DFT results

* Sb2TeSe2 (R3m): rev-vdW-DF2 net moment 0.00 μB per atom
* LuCoNi3P2 (Pmn21): r2SCAN meta-GGA net moment 0.00 μB per atom
* BaMgAs2O7 (P-1): r2SCAN+rVV10 net moment 0.00 μB per atom
* uranium digermanide (P21/m): r2SCAN meta-GGA net moment 0.00 μB per atom [experimental value: UGe2 (Cmmm): saturation moment per atom 0.5 μB]
* sodium gallium hydride (I-42m): r2SCAN meta-GGA net moment 0.00 μB per atom
* trigonal lithium hexafluorozirconate: r2SCAN meta-GGA net moment 0.00 μB per atom
* V2O5 (I213): r2SCAN+U net moment 0.00 μB per atom
* LuCo3Ni2 (P6/mmm): r2SCAN meta-GGA net moment 0.97 μB per atom
* Mo3Sb7 (Im-3m): r2SCAN meta-GGA net moment 0.00 μB per atom
* Li2SnTeO6 (R3): r2SCAN meta-GGA net moment 0.00 μB per atom
* rock-salt YTe (Fm-3m): r2SCAN+rVV10 net moment 0.00 μB per atom
* ThMn2SiAs4 (I-42m): r2SCAN meta-GGA net moment 0.00 μB per atom
* Os2IrHg2Zn (P4/mmm): r2SCAN meta-GGA net moment 0.35 μB per atom
* MnV2Cl6 (Pnn2): r2SCAN+U+rVV10 net moment 0.56 μB per atom
* FeSbO3 (P2/c): r2SCAN meta-GGA net moment 0.00 μB per atom
* Na2ZnSiS4 (I-4): DFT (PBEsol) net moment 0.00 μB per atom
* ordered K0.2Na0.8Cl (R-3m): r2SCAN+rVV10 net moment 0.00 μB per atom
* Rb4AuI3 (I4/mmm): r2SCAN meta-GGA net moment 0.00 μB per atom
* BaAl2 (P6/mmm): r2SCAN meta-GGA net moment 0.00 μB per atom
* W4P4Se5S6 (P3): r2SCAN+rVV10 net moment 0.00 μB per atom
* SrSnS2 (P21/c): r2SCAN+rVV10 net moment 0.00 μB per atom
* SrSnF6 (R-3): r2SCAN meta-GGA net moment 0.00 μB per atom
* Ba2BeGe3 (P6/mmm): r2SCAN+rVV10 net moment 0.00 μB per atom
* SrTiSi2O7 (Cmcm): r2SCAN meta-GGA net moment 0.00 μB per atom